Te_{W} in 2H-WTe2 was studied in r2SCAN+rVV10 with HSE06 band edges, where its unpaired-spin count for q = +2 equals 0.00, its unpaired-spin count for q = -1 equals 1 and its unpaired-spin count for q = -2 equals 0.00.
Within r2SCAN with HSE06 band edges, O_{i} in monoclinic RbTmP4O12 (P21/c) is found to have an unpaired-spin count for q = +2 of 0.00, an unpaired-spin count for q = +1 of 1, an unpaired-spin count for q = 0 of 0.00, an unpaired-spin count for q = -1 of 1 and an unpaired-spin count for q = -2 of 0.00.
O_{i} in monoclinic TiSn9O20 (C2/m) was studied in r2SCAN with HSE06 band edges, where its unpaired-spin count for q = +2 equals 0.00, its unpaired-spin count for q = +1 equals 1, its unpaired-spin count for q = 0 equals 0.00, its unpaired-spin count for q = -1 equals 1 and its unpaired-spin count for q = -2 equals 0.00.
F_{O} in orthorhombic Lu2WO6 (P212121) (4a (0.09, 0.84, 0.03)) was studied in r2SCAN with HSE06 band edges (remark: further charges may be stable), where its unpaired-spin count for q = +1 equals 0.00 and its unpaired-spin count for q = 0 equals 1.
Within r2SCAN with HSE06 band edges, Mg_{Cu} in triclinic BiCuW2O8 (P-1) (remark: further charges may be stable) is found to have an unpaired-spin count for q = +1 of 0.00 and an unpaired-spin count for q = 0 of 1.
Within r2SCAN with HSE06 band edges, Mn_{Zn} in triclinic AgZn3InS5 (P1) (1a (0.5, 0.94, 0.79)) is found to have an unpaired-spin count for q = +1 of 4 and an unpaired-spin count for q = 0 of 5.
H_{i} in cubic K4GeSe4 (P-43n) was studied in r2SCAN+rVV10 with HSE06 band edges, where its unpaired-spin count for q = +1 equals 0.00, its unpaired-spin count for q = 0 equals 1 and its unpaired-spin count for q = -1 equals 0.00.
Within r2SCAN with HSE06 band edges, Ga on Bi's site in BiGaTeO6 (P312) is found to have an unpaired-spin count for q = 0 of 0.00, an unpaired-spin count for q = -1 of 1 and an unpaired-spin count for q = -2 of 0.00.